First-principles data

Formula  Symmetry  Functional  Remark  Result
chalcopyrite MgSiAs2  I-42d  r²SCAN0  -  unit cell volume (Z = 4) 369.3 Å³
Pt₃IrZr₂Si₄  P4̄m2  PET-OMat-S (machine-learned potential)  -  unit cell volume (10 atoms) 161.8 Å³; volume per atom 16.18 Å³
Al₃Ga₂NiSc₃  P6̄2m  SevenNet-l3i5 (machine-learned potential)  -  unit cell volume (9 atoms) 155.6 Å³
AgCu2I4  C2  DFT-PBEsol  -  cell volume V (Z = 2) 424.8 Å³
ZnFeCr4S8  F-43m  MACE-MPA-0 (machine-learned potential)  not the ground state  unit-cell volume 1002 Å³; number of formula units Z 4
Al₅Cu₂Ti  I4/mmm  MACE-MPA-0 (machine-learned potential)  -  unit cell volume (Z = 2) 229.6 Å³
Bi₂CdSr₂  Cmc2₁  r²SCAN+rVV10  -  conventional cell volume 697.2 Å³; number of atoms in the cell 20
HfGeSi4N8  Pm  GFN1-xTB (tight binding)  -  cell volume V (Z = 1) 167.1 Å³
ordered In₀.₂₅Ga₀.₂₅Al₀.₅N  Pm  MACE-MPA-0 (machine-learned potential)  -  unit cell volume (8 atoms) 97.23 Å³
LiAgB2C2  Imm2  PET-OMAD-S (machine-learned potential)  -  conventional cell volume (24 atoms) 215.9 Å³
Pd₇YTe₂  I4/mmm  DFT-r2SCAN  -  volume of the conventional unit cell 376.6 Å³; number of formula units Z 2
hafnium silicate (HfSiO₄)  I4₁md  DFT-r2SCAN  -  unit cell volume (24 atoms) 242.8 Å³